r2SCAN+U predicts that Ir1 Li2 Ni3 O8 in C2/m has a calculated density of 5.98 g/cm3, a decomposition energy (negative if stable) of 19 meV/atom and a N(E_F) of 0.22 per eV per atom.
r2SCAN gives KFe4Sb12 skutterudite an enthalpy of formation of -0.03 eV atom⁻¹.
HSE (33% exact exchange) defect energies in mass action gives ZnTe incorporating 20% MgTe and 10^18 lithium atoms per cm³, grown at 800 °C with anion share 1 under a hydrogen pressure of 10^−1 bar and subsequently heat-treated at 500 °C a log10 hole carrier concentration (cm-3) of 17.74.
r2SCAN predicts that B3 Ca5 F1 O9 in Cm has a calculated density of 2.91 g/cm3, a decomposition energy (negative if stable) of 4 meV/atom and a cohesive energy per atom of 6.31 eV atom⁻¹.
the study of a defect in DD-RSH-CAM (on r2SCAN's structures) predicts that interstitial H in RbLiZnO2 in C2/c has an E_C − E_D of interstitial hydrogen (DD-RSH-CAM) of 1.12 eV, a defect acceptor ionization energy E_A − E_V from DD-RSH-CAM of 4.80 eV and a deepest defect level from the nearest band edge (DD-RSH-CAM) of 1.12 eV.
r2SCAN predicts that Ba1 Ni2 Si2 in Cmcm has a calculated density of 5.23 g/cm3, a decomposition energy (negative if stable) of -36 meV/atom, a cohesive energy per atom of 4.73 eV atom⁻¹ and a N(E_F) of 0.31 per eV per atom.
HSE03 predicts that antifluorite Rb2S in Fm-3m (at 4 GPa) has a calculated electronic band gap of 3.19 eV.
r2SCAN gives B2 Ir1 Pt3 in Pm a net magnetization of 0.00 Bohr magnetons per atom.
PBEsol predicts that In1 N3 Sc1 Y1 in P3m1 has a static ε_r of 45.4.
r2SCAN+rVV10 gives Bi1 Br2 Ca1 in R-3m a net magnetization of 0.00 Bohr magnetons per atom.
r2SCAN gives SrRh4As3 in P4/mmm an enthalpy of formation of -0.76 eV atom⁻¹.
r2SCAN predicts that Cu1 La2 O6 Tl1 in P21/c has a largest atomic magnetic moment of 0.95 μ_B, a μ_0M_s of 0.00 T and a lowest energy among non-FM spin configurations, referenced to FM of -39 meV per magnetic atom.
r2SCAN predicts that Li2 Mg1 Sb2 Sr1 in P-3m1 has a net magnetization of 0.00 Bohr magnetons per atom.
PBEsol gives Al1 N3 Sc2 in Immm a calculated E_g^dir of 1.536 eV.
PBE gives Al1 Co1 Nb1 Rh1 in P4mm an electronic density of states near the Fermi level (within about 0.2 eV) of 0.678 states/eV per atom and a Fermi-surface average of v_F of 4.138 10⁵ m/s.
HSE06 predicts that Au1 Ca1 F7 in Imma has a calculated direct band gap of 3.39 eV.
r2SCAN predicts that Ga1 P1 Si2 in Pmn21 has an enthalpy of formation of -0.23 eV atom⁻¹.
r2SCAN+U gives Sr3Bi2Fe2O9 in C2/m a calculated density of 6.49 g/cm3, a decomposition energy (negative if stable) of 53 meV/atom and a N(E_F) of 0.10 per eV per atom.
MACE-MPA-0 (machine-learned potential) predicts that Al1 Co2 Fe3 in P4/mmm has a lowest ω_opt(Γ) (< 0 if imaginary) of 134.8 cm-1.
WC gives rock-salt CaS (uniaxial [001] strain of +2.4%) a direction-averaged hole mass m_h (harmonic mean) of 0.479 mₑ.
r2SCAN+rVV10 predicts that PbTeS3 in Pnma has a calculated electronic band gap of 0.68 eV.
r2SCAN predicts that WFeC in Pnma (no spin) has a shear modulus μ of 168 GPa and a modulus of elasticity of 434 GPa.
r2SCAN+rVV10 gives Bi1 K1 O6 Tc2 in R3 a calculated density of 7.22 g/cm3, a decomposition energy (negative if stable) of 14 meV/atom and a cohesive energy per atom of 5.05 eV atom⁻¹.
r2SCAN predicts that K2 O3 Sn2 in R32 (remark: without LO-TO splitting) has a highest phonon wavenumber at q = 0 (without LO–TO splitting) of 711 cm-1.
PBEsol predicts that Mg1 Pd1 Sn1 in F-43m (wavelength: 633, thickness: 10) has a lowest of the three principal plasma energies of 7.45 eV, a ratio of the second-largest to the largest principal plasma energy of 1, a spectral width of the transparent region above the lowest plasmon frequency of 0.00 eV, a spectral reflectance at 633 nm of 87 %, a −ε_1/ε_2 at 633 nm of 4.00 and a lightness in CIE L*a*b* colour space of 88.
Boltzmann equation in r2SCAN predicts that Sr3Co(CN)3 in P63/m (temperature: 300) has an average κ_L at 300 K (BTE, r2SCAN) of 2.15 W/m·K.
r2SCAN+rVV10 predicts that Ge1 Mn1 Ni1 Sb1 in P3m1 has a volume per atom of 17.2 Å^3/atom.
PW91 predicts that Mg1 O2 Zn1 in Pmc21 has a calculated electronic band gap of 2.06 eV. In the lab, Mg0.5Zn0.5O (alloy) shows a band gap of 4.5 eV (film).
r2SCAN+U, scaled to measurement gives adamite (Zn2(AsO4)(OH)) a photoluminescence (PL) emission energy of divalent manganese from r2SCAN with a Hubbard U correction of 1.63 eV.
PBEsol, on the structure from HSE06+D3, of the electrons alone gives Br3 Sb1 in R-3 a n (PBEsol) of 2.180 and a Δn (PBEsol) of 0.244. As measured, Br3 Sb1 (phase not stated) has a refractive index of 1.74 (at 589 nm) and a size of the birefringence of 0.05 (at 589 nm).
r2SCAN predicts that Li1 Sb2 Sn1 in R-3m has a photon-energy span of the hyperbolic band of 0.13 eV, a chroma in the L*a*b* color space of 4, a lightness in CIE L*a*b* colour space of 82, an a* (+ red, − green) of -3, a CIELAB b* of 2 and a lowest of the three principal plasma energies of 2.98 eV.
r2SCAN+rVV10 gives Ba3 N1 Zn1 in C2/m a largest atomic magnetic moment of 0.38 μ_B, a μ_0M_s of 0.00 T, a magnitude of the spin polarization at the Fermi level of 0.0 % and a lowest energy among non-FM spin configurations, referenced to FM of -11 meV per magnetic atom.